{"formula": "BiTaO₄", "sg": "No. 13", "xc": "DFT-PBEsol", "volume of the conventional unit cell (12 atoms) [Å³]": 158.5}
{"formula": "PbSnSe₂", "sg": "No. 166", "xc": "DFT (r2SCAN)", "volume of the conventional unit cell (hexagonal axes) [Å³]": 340.9, "number of atoms in the cell": 12, "volume per atom [Å³]": 28.41}
{"formula": "CsCl-type LaAg", "sg": "Pm-3m", "xc": "r²SCAN+rVV10", "volume of the conventional unit cell (Z = 1) [Å³]": 54.45}
{"formula": "AgSnF6", "sg": "P-1", "xc": "DFT-PBEsol", "volume of the conventional unit cell (8 atoms) [Å³]": 110.5}